Simulation summary

Formula  Space group  Theory  Remark  Result
tetragonal AgCuCdSiTe₄  #82  LDA  -  unit cell volume (16 atoms) 449.5 Å³
trigonal Nb₂ZrSe₄Te₂  #164  rev-vdW-DF2  -  unit cell volume (Z = 1) 219.8 Å³
cubic Al₄AsP₃  #215  GFN1-xTB (tight binding)  -  unit cell volume (8 atoms) 171.3 Å³
Lu2WO3F6  P3c1  r²SCAN  -  unit cell volume (24 atoms) 411.4 Å³
trigonal Zn₂MgBr₆ (zinc magnesium bromide)  #164  WC  doubtful: it relaxed to a cell whose proportions differ from the given one's by over 8%  unit cell volume 235.3 Å³; number of atoms in the cell 9; volume per atom 26.14 Å³
Ca14PbGe17O48  P1  r²SCAN  -  unit cell volume 978.4 Å³; number of formula units Z 1
stishovite (silica)  -  PBE+D3  -  unit cell volume 47.59 Å³; number of formula units Z 2
YbAs  Fm-3m  r2SCAN+D3  -  unit cell volume 188.9 Å³; number of atoms in the cell 8
monoclinic FeNi₂S₄ (iron nickel sulfide)  #12  SevenNet-0 (machine-learned potential)  doubtful: it relaxed to a cell whose proportions differ from the given one's by over 8%  unit cell volume (Z = 2) 197.4 Å³
AgBO2  I-42d  r²SCAN  -  unit cell volume 147.5 Å³; number of formula units Z 4; volume per atom 9.219 Å³
NiIn15Te8S16  Cm  HSEsol  -  unit cell volume 2471 Å³; number of atoms in the cell 80; volume per atom 30.89 Å³
hexagonal Ti₄Al₇B₂₄ (titanium aluminum boride)  #183  r²SCAN  -  unit cell volume (35 atoms) 302.4 Å³